TM gives ScCoAlGa (#36) an electronic DOS in a window of about ±0.2 eV centered on the Fermi energy of 0.689 states/eV per atom.
PBEsol gives Ge5C3 (R3m) an electronic DOS in a window of about ±0.2 eV centered on the Fermi energy of 0.177 states/eV per atom.
rev-vdW-DF2 gives CuAlTe2 (#160) (ε_[1-100] = +3%, uniaxial) an electronic DOS in a window of about ±0.2 eV centered on the Fermi energy of 0.109 states/eV per atom.
HSE06 predicts that a (001)-oriented surface of EuPtGe (#198) (slab thickness = 12.9 Å) has an electronic DOS in a window of about ±0.2 eV centered on the Fermi energy of 0.374 states/eV per atom, a spin polarisation in the vicinity of the Fermi level of 9.09 % and a largest local spin magnetic moment μ_spin of 6.969 μ_B.
BLYP predicts that IrRu (#164) has an electronic DOS in a window of about ±0.2 eV centered on the Fermi energy of 1.120 states/eV per atom.
LDA gives a (0001) slab of CrCo3 (~8 Å thick, outermost Co replaced by Fe) (remark: doubtful) an electronic DOS in a window of about ±0.2 eV centered on the Fermi energy of 1.097 states/eV per atom, a spin polarisation in the vicinity of the Fermi level of -18.05 % and a largest local spin magnetic moment μ_spin of 1.735 μ_B.
LDA gives CaFeC (#129) an electronic DOS in a window of about ±0.2 eV centered on the Fermi energy of 0.593 states/eV per atom.
LDA (VWN) predicts that Ti6Ga2C (#123) (ε_[001] = +1%, uniaxial) has an electronic DOS in a window of about ±0.2 eV centered on the Fermi energy of 1.055 states/eV per atom.